DFT results

Formula & Space group & Method & Remark & Result \\
\hline
NbTaY$_2$N$_4$O$_2$ & Pm, no. 6 & r2SCAN & - & cell volume V 130.3 Å³; number of formula units Z 1 \\
ThCr2Si2-type BaCo2As2 & I4/mmm & LDA & doubtful & cell volume V 183.2 Å³; number of formula units Z 2; volume per atom 18.32 Å³ \\
SrCoAl2 & Cmcm & r2SCAN & - & cell volume V 334.6 Å³; number of formula units Z 4 \\
CaC$_6$ & P6/mmm, no. 191 & r2SCAN & - & cell volume V 72.80 Å³; number of formula units Z 1; volume per atom 10.40 Å³ \\
Zr$_2$In$_2$Se$_3$S$_3$ & Pm, no. 6 & PET-OMat-S (machine-learned potential) & - & cell volume V (10 atoms) 259.6 Å³ \\
Ge$_7$Sn & P3m1, no. 156 & revTPSS & - & cell volume V (8 atoms) 196.9 Å³; volume per atom 24.62 Å³ \\
Zn$_2$Cd$_2$La$_4$SbP$_3$O$_4$ & Fmm2, no. 42 & MACE-MPA-0 (machine-learned potential) & - & cell volume V 1273 Å³; number of formula units Z 4 \\
AlB$_5$N$_6$ & Amm2, no. 38 & GFN1-xTB (tight binding) & doubtful: it relaxed to a cell whose proportions differ from the given one's by over 8% & cell volume V (24 atoms) 263.9 Å³ \\
Ga$_2$CuSbSe$_2$ & I$\bar{4}$m2, no. 119 & PBEsol & - & cell volume V 286.6 Å³; number of atoms in the cell 12; volume per atom 23.88 Å³ \\
Al$_3$GaSb$_4$ & Pmn2$_1$, no. 31 & r2SCAN+rVV10 & - & cell volume V 464.0 Å³; number of formula units Z 2 \\
TiZr$_2$Al & P4/mmm, no. 123 & PET-MAD-S 1.6 (machine-learned potential) & - & cell volume V (Z = 1) 79.84 Å³; volume per atom 19.96 Å³ \\
Mg$_2$AgCs$_3$Br$_8$ & P$\bar{3}$m1, no. 164 & r2SCAN+rVV10 & - & cell volume V (14 atoms) 503.4 Å³ \\